Simulation summary

r2SCAN run on hexagonal ScHf₃Ti₂ [P6̄2m, hexagonal] finished: average QTAIM atomic volume of Sc = 13.1 Å3, average QTAIM atomic volume of Hf = 25.5 Å3, average QTAIM atomic volume of Ti = 18.5 Å3